Computed values

With r2SCAN+rVV10, we obtain for triclinic WTi₂O₇ in P1 (non-spin-polarized) a V/N of 12 Å3/atom. Calculations on huntite-type yttrium gallium borate in R32 with HSE06 yield a calculated smallest direct gap of 7.05 eV and a calculated E_g^SOC of 6.77 eV.